compound; space group; functional; unit cell volume [Å³]; number of formula units Z; volume per atom [Å³]
Na₃MnCl₅; No. 140; HSE06; 895.8; 4; 24.88